Computed values

Crystal	Space group	Method	Result
GePb4Se3Te2	R-3m	r2SCAN	unit cell volume (hexagonal axes) 898.9 Å³; number of formula units Z 3; volume per atom 29.96 Å³
NaV(PO4)F	Pna21	r2SCAN+U	unit cell volume (64 atoms) 832.0 Å³
Al3As3In2Sb2	Imm2	PBEsol	unit cell volume 546.7 Å³; number of formula units Z 2
TiGeSb	P4/nmm	r2SCAN	unit cell volume 112.9 Å³; number of formula units Z 2
Au	R-3m	HSE06	unit cell volume (hexagonal axes, 9 atoms) 158.2 Å³
Ta2WNb	F-43m	r2SCAN	unit cell volume (16 atoms) 278.5 Å³
Cd3Mg2Te6Zn	P-4m2	PET-MAD-S 1.6 (machine-learned potential)	unit cell volume (Z = 1) 401.8 Å³
Al2GaLa3Y3Zn3	Imm2	MACE-MPA-0 (machine-learned potential)	unit cell volume (Z = 2) 602.2 Å³
C2Hf3In2Zr	P-6m2	PET-OMat-S (machine-learned potential)	unit cell volume 287.3 Å³; number of atoms in the cell 16; volume per atom 17.96 Å³
chalcopyrite silver indium disulfide	-	B3LYP	unit cell volume 418.1 Å³; number of formula units Z 4
KLaO6Ti2	P4/mmm	PET-OMAD-S+D3(BJ) (machine-learned potential)	unit cell volume (10 atoms) 115.8 Å³
InS3Sb	C2/m	LDA	unit cell volume 471.1 Å³; number of formula units Z 4
ordered Mg0.75Zn0.25O	P-6m2	LDA	unit cell volume 85.69 Å³; number of atoms in the cell 8
Al4AuCuY6	I4/mmm	PBEsol	unit cell volume (24 atoms) 536.8 Å³
BaS2 (barium disulfide)	C2/c	MACE-MPA-0+D3(BJ) (machine-learned potential)	unit cell volume 352.7 Å³; number of formula units Z 4
Ni3Ru5	Pmm2	PET-OMat-S (machine-learned potential)	unit cell volume 102.4 Å³; number of formula units Z 1; volume per atom 12.80 Å³
Cu3Ga11Rh5	R3m	r2SCAN	unit cell volume (hexagonal axes) 847.6 Å³; number of formula units Z 3; volume per atom 14.87 Å³
WRu2Al	P4/mmm	PBE	unit cell volume 56.95 Å³; number of formula units Z 1
Ba4GeSi	R-3m	r2SCAN	unit cell volume (hexagonal axes) 769.5 Å³; number of formula units Z 3; volume per atom 42.75 Å³
Al24ScTi7	P4/mmm	r2SCAN	unit cell volume (32 atoms) 507.8 Å³
Ge2NiPtZr2	P-4m2	r2SCAN	unit cell volume 109.1 Å³; number of atoms in the cell 6; volume per atom 18.19 Å³
BaO (baria)	Cmcm	PBE	unit cell volume (8 atoms) 199.9 Å³
Ba3Lu4O9	R32	r2SCAN0	unit cell volume (hexagonal axes, Z = 3) 771.4 Å³
YMnNi	P63/mmc	r2SCAN	unit cell volume 113.1 Å³; number of atoms in the cell 6
AlSe (aluminium monoselenide)	R3m	PBEsol+D3(BJ)	unit cell volume (hexagonal axes, Z = 6) 280.5 Å³
Cd4S7SeZn4	P3m1	r2SCAN+D4+SOC	unit cell volume 359.5 Å³; number of formula units Z 1
NdO4Pa	P4/mmm	r2SCAN	unit cell volume (12 atoms) 163.8 Å³
TiN (titanium(III) nitride)	-	SevenNet-l3i5 (machine-learned potential)	unit cell volume 76.81 Å³; number of formula units Z 4; volume per atom 9.602 Å³
Al3Ni3TiW	R3m	SevenNet-l3i5 (machine-learned potential)	unit cell volume (hexagonal axes) 322.6 Å³; number of formula units Z 3
AlAs3In3Sb	R3m	r2SCAN	unit cell volume (hexagonal axes) 687.7 Å³; number of atoms in the cell 24; volume per atom 28.65 Å³
delafossite CuInO2	R-3m	HSE06+D3	unit cell volume (hexagonal axes, Z = 3) 160.3 Å³
C2N4NbZr5	Amm2	r2SCAN	unit cell volume (Z = 2) 320.1 Å³